* hafnium palladium nickel germanide (HfPdNi<sub>2</sub>Ge<sub>2</sub>) (space group No. 99), +3% biaxial (001) strain at constant perpendicular cell length: DFT-LDA density of states within about 0.2 eV of the Fermi level 0.977 states/eV per atom, energy relative to the unstrained cell 24.74 meV/atom, mean in-plane stress, positive in tension 8.891 GPa
* MnCoNiZn (space group F-43m): MS-PBEl net moment 1.1 μB per atom
* Ag<sub>2</sub>MgGeS<sub>4</sub> (space group No. 82), Ge<sub>Mg</sub> center: r2SCAN with HSE06 band edges (remark: further charges may be stable) transition level above valence band (+2/+1) 1.06 eV, transition level below conduction band (+2/+1) 1.36 eV, transition level above valence band (+1/0) 1.10 eV, transition level below conduction band (+1/0) 1.33 eV
* nickel nitride (Ni<sub>4</sub>N<sub>3</sub>) (space group No. 139), at the lattice parameters of Mn<sub>4</sub>N<sub>3</sub>: DFT (PBEsol) density of states within about 0.2 eV of the Fermi level 0.809 states/eV per atom
* wurtzite aluminum nitride (space group No. 186), Li<sub>Al</sub>-Li<sub>Al</sub> pair: hybrid DFT (HSE06) (remark: Li_Al–Li_Al can rearrange into a lower defect; another spin is within 0.1 eV) net spin moment (charge -1) 1 μB
* V4SiC2As (space group P-6m2): DFT (r2SCAN) permittivity at 633 nm (ε1) -0.43, permittivity at 633 nm (ε2) 21
* scandium titanium tantalum carbide (ScTiTa<sub>2</sub>C<sub>4</sub>) (space group No. 10): DFT (r2SCAN) elastic constant (C11) 561 GPa, elastic constant (C12) 129 GPa, elastic constant (C13) 131 GPa, elastic constant (C22) 559 GPa, elastic constant (C23) 133 GPa, elastic constant (C33) 526 GPa
* Rh-Pt compound Rh<sub>7</sub>Pt<sub>3</sub> (space group No. 12): DFT (r2SCAN) states at Fermi level with spin-orbit coupling 1.48 per eV per atom, cohesive energy with spin-orbit coupling 5.25 eV/atom
* V5Ga3 (space group I4/mcm): DFT (r2SCAN) log moment slope with log volume 3.57, hydrostatic bulk modulus 131 GPa
* Pb2IClF2 (space group P4mm): r2SCAN+rVV10 volume 23 Å³ per atom
* WFe2 (space group P63/mmc), dilute Ni solute: DFT (r2SCAN) (remark: it replaces Fe) heat of solution at saturation 0.39 eV, change of volume -2.0 Å³ per solute atom, solute moment 0.8 μB
* C<sub>8</sub>H<sub>7</sub>BF<sub>4</sub>O<sub>2</sub>Si (space group No. 2): r2SCAN+rVV10 electron mass (at 10° from a) 9.6 m_e, electron mass (at 18° from [1−1−1]) 24 m_e